[r2SCAN meta-GGA] HfWCr in Imma, #74: imaginary dielectric function ε2 (interband only) at 3 eV = 18, imaginary dielectric function ε2 (interband only) at 5 eV = 11
[r2SCAN+rVV10 with HSE06 band edges] Tl₂SiS₃ in P1̄, #2, S-on-Si antisite defect (SSi), in the growth that favours it most: E_form (EF at midgap) = 0.54 eV
[r2SCAN meta-GGA] MgNb₂S₄(010) surface in Pnnm, #58, terminated by half a plane of Mg, with 2 S beneath, from the bulk band edges: CBM depth below vacuum = 1.75 eV
[evGW@r2SCAN] ScBiSbInO₆ in R3, #146, at 2 GPa: theoretical lowest direct bandgap = 4.823 eV
[MVS] Nb₂Sn(001) surface in I4/mmm, #139, 18.1 Å film: density of states within about 0.2 eV of the Fermi energy = 0.753 states/eV per atom
[r2SCAN meta-GGA] NaCO₂Cl in C2/m, #12: conduction-band density-of-states effective mass = 0.59 m_0, conduction band effective density of states Nc at 300 K = 1.1e+19 per cm³, splitting between the lowest and second-lowest conduction bands = 0.71 eV, hole effective mass mp* = 2.4 m_0, density-of-states mass md* for holes = 18 m_0, Nv at 300 K = 1.8e+21 per cm³
[r2SCAN meta-GGA] Y₄IrAg₃ in P4/mmm, #123 (remark: metallic, and in good metals electrons carry most of the heat): bulk-to-shear modulus ratio = 2.73, compressional wave velocity = 3.96 km s⁻¹, transverse speed of sound = 1.97 km s⁻¹, average sound velocity = 2.21 km s⁻¹, Debye temperature θD = 232 K, amorphous limit of the lattice thermal conductivity = 0.55 W/(m·K)
[r2SCAN+rVV10] GaSbS in Cmc2₁, #36: imaginary dielectric function ε2 (interband only) at 0.5 eV = 4.9, imaginary dielectric function ε2 (interband only) at 0.75 eV = 17, imaginary dielectric function ε2 (interband only) at 1 eV = 6.3, imaginary dielectric function ε2 (interband only) at 1.25 eV = 3.0, imaginary dielectric function ε2 (interband only) at 1.5 eV = 2.2, imaginary dielectric function ε2 (interband only) at 2 eV = 2.1